Calculated properties

compound & symmetry & functional & result \\
\hline
MnCuAl & P4/nmm & PBEsol & unit cell volume (Z = 2) 70.02 Å³ \\
rock-salt LaSe & Fm-3m & HSEsol & cell volume V 218.5 Å³; number of formula units Z 4 \\